DFT results

Crystal; Symmetry; Functional; Result
SnTiO4; P-3m1; PBEsol; volume of the conventional unit cell (Z = 4) 634.2 Å³
NaSrP; Pnma; r2SCAN; "unit cell volume 305.4 Å³; number of atoms in the cell 12; volume per atom 25.45 Å³"
GeSn6C; P3m1; HSE03; "unit cell volume 228.7 Å³; number of formula units Z 1; volume per atom 28.59 Å³"
Ti6C2N; P42/mnm; PET-OMAD-S (machine-learned potential); volume of the conventional unit cell (18 atoms) 225.7 Å³
Th2C2Br; C2/m; r2SCAN+rVV10; "unit cell volume (10 atoms) 206.0 Å³; volume per atom 20.60 Å³"
Pt2CuAl3; P-3m1; r2SCAN-L; "conventional cell volume 84.50 Å³; number of atoms in the cell 6"
Pt7Zn; Fm-3m; r2SCAN; "cell volume V (32 atoms) 480.9 Å³; volume per atom 15.03 Å³"
Mg4La4Zn3CdIn4; P-43m; PET-MAD-S 1.6 (machine-learned potential); "conventional cell volume 392.0 Å³; number of atoms in the cell 16"
ZnPu2F8; C2/m; r2SCAN+U; conventional cell volume (Z = 2) 322.7 Å³
Mg3TaPt12; P4/mmm; r2SCAN; "unit cell volume (Z = 1) 244.3 Å³; volume per atom 15.27 Å³"
Sr2BiI; R-3m; PET-OMAD-S (machine-learned potential); cell volume (hexagonal axes, 12 atoms) 471.2 Å³
Co4ZnGa3; R-3m; MACE-MPA-0 (machine-learned potential); "unit cell volume (hexagonal axes, Z = 3) 287.4 Å³; volume per atom 11.98 Å³"